Crystal & Symmetry & Functional & Result \\
\hline
Ti2V2Ir & I4/mmm & r2SCAN & V$_{zz}$ at the Ti nucleus -1.06 ×10²¹ V/m²; asymmetry parameter η of the Ti EFG tensor 0.62; magnitude of the Ti quadrupole coupling constant 6.30 MHz; Ti NQR frequency ν$_{NQR}$ (highest line) 1.30 MHz; V$_{zz}$ at the V nucleus 3.24 ×10²¹ V/m²; asymmetry parameter η of the V EFG tensor 0.21 \\
orthorhombic Cs$_3$CoO$_3$ & No. 63 & r2SCAN+U+rVV10 & V$_{zz}$ at the Co nucleus 11.2 ×10²¹ V/m²; asymmetry parameter η of the Co EFG tensor 0.43; magnitude of the Co quadrupole coupling constant 114 MHz; Co NQR frequency ν$_{NQR}$ (highest line) 23.9 MHz \\
triclinic C$_{18}$H$_{17}$BrO$_4$ & No. 2 & r2SCAN+rVV10 & V$_{zz}$ at the Br nucleus 72.9 ×10²¹ V/m²; asymmetry parameter η of the Br EFG tensor 0.12; magnitude of the Br quadrupole coupling constant 544 MHz; Br NQR frequency ν$_{NQR}$ (highest line) 273 MHz \\
monoclinic FeSbO$_2$Br & No. 4 & r2SCAN+U+rVV10 & V$_{zz}$ at the Br nucleus 12.0 ×10²¹ V/m²; asymmetry parameter η of the Br EFG tensor 0.20; magnitude of the Br quadrupole coupling constant 89.8 MHz; Br NQR frequency ν$_{NQR}$ (highest line) 45.2 MHz \\
CaLaGa4 & Immm & r2SCAN & V$_{zz}$ at the Ca nucleus -1.05 ×10²¹ V/m²; asymmetry parameter η of the Ca EFG tensor 0.11; magnitude of the Ca quadrupole coupling constant 1.04 MHz; Ca NQR frequency ν$_{NQR}$ (highest line) 0.222 MHz; V$_{zz}$ at the La nucleus -3.14 ×10²¹ V/m²; asymmetry parameter η of the La EFG tensor 0.05 \\
rhombohedral Ba$_2$Au$_6$SnSi & No. 166 & r2SCAN & V$_{zz}$ at the Ba nucleus -2.47 ×10²¹ V/m²; asymmetry parameter η of the Ba EFG tensor 0.00; magnitude of the Ba quadrupole coupling constant 14.1 MHz; Ba NQR frequency ν$_{NQR}$ (highest line) 7.04 MHz; V$_{zz}$ at the Sn nucleus 1.92 ×10²¹ V/m²; asymmetry parameter η of the Sn EFG tensor 0.00 \\
monoclinic K$_2$CeS$_3$ & No. 12 & r2SCAN+rVV10 & V$_{zz}$ at the Ce nucleus 3.07 ×10²¹ V/m²; asymmetry parameter η of the Ce EFG tensor 0.27 \\
Rb4At3Br & Cmmm & r2SCAN+rVV10 & V$_{zz}$ at the Br nucleus 0.98 ×10²¹ V/m²; asymmetry parameter η of the Br EFG tensor 0.86; magnitude of the Br quadrupole coupling constant 7.31 MHz; Br NQR frequency ν$_{NQR}$ (highest line) 4.07 MHz \\
trigonal RbHgRuBr$_6$ & No. 149 & r2SCAN+rVV10 & V$_{zz}$ at the Rb nucleus -2.97 ×10²¹ V/m²; magnitude of the Rb quadrupole coupling constant 9.60 MHz; Rb NQR frequency ν$_{NQR}$ (highest line) 4.80 MHz \\
Y2FeCo3Si4 & P-4m2 & r2SCAN & V$_{zz}$ at the Y nucleus -3.51 ×10²¹ V/m²; asymmetry parameter η of the Y EFG tensor 0.17; V$_{zz}$ at the Fe nucleus -0.90 ×10²¹ V/m²; asymmetry parameter η of the Fe EFG tensor 0.00 \\
monoclinic Zn$_4$FeSe$_5$ & No. 8 & r2SCAN & V$_{zz}$ at the Fe nucleus 17.0 ×10²¹ V/m²; asymmetry parameter η of the Fe EFG tensor 0.11 \\
tetragonal ordered Hf$_2$Sn$_{0.5}$Si$_{0.5}$ & No. 124 & r2SCAN & V$_{zz}$ at the Hf nucleus -5.80 ×10²¹ V/m²; asymmetry parameter η of the Hf EFG tensor 0.65; magnitude of the Hf quadrupole coupling constant 472 MHz; Hf NQR frequency ν$_{NQR}$ (highest line) 96.8 MHz; V$_{zz}$ at the Sn nucleus 15.9 ×10²¹ V/m²; asymmetry parameter η of the Sn EFG tensor 0.00 \\
monoclinic ordered Mn$_2$Ga$_{0.5}$Al$_{2.5}$ & No. 12 & r2SCAN & V$_{zz}$ at the Ga nucleus 11.3 ×10²¹ V/m²; asymmetry parameter η of the Ga EFG tensor 0.02; magnitude of the Ga quadrupole coupling constant 46.8 MHz; Ga NQR frequency ν$_{NQR}$ (highest line) 23.4 MHz \\
Ti3Cu2O & P4132 & r2SCAN & V$_{zz}$ at the Ti nucleus 3.12 ×10²¹ V/m²; asymmetry parameter η of the Ti EFG tensor 0.78; magnitude of the Ti quadrupole coupling constant 18.7 MHz; Ti NQR frequency ν$_{NQR}$ (highest line) 3.74 MHz; V$_{zz}$ at the Cu nucleus -0.94 ×10²¹ V/m²; asymmetry parameter η of the Cu EFG tensor 0.40 \\
tetragonal La$_2$Rh$_3$ZnSi$_4$ & No. 115 & r2SCAN & V$_{zz}$ at the La nucleus 6.62 ×10²¹ V/m²; asymmetry parameter η of the La EFG tensor 0.66; magnitude of the La quadrupole coupling constant 33.0 MHz; La NQR frequency ν$_{NQR}$ (highest line) 6.74 MHz; V$_{zz}$ at the Zn nucleus -1.47 ×10²¹ V/m²; asymmetry parameter η of the Zn EFG tensor 0.00 \\
hexagonal GeI$_2$ & No. 186 & r2SCAN+rVV10 & V$_{zz}$ at the Ge nucleus 0.44 ×10²¹ V/m²; asymmetry parameter η of the Ge EFG tensor 0.00; magnitude of the Ge quadrupole coupling constant 2.11 MHz; Ge NQR frequency ν$_{NQR}$ (highest line) 0.351 MHz \\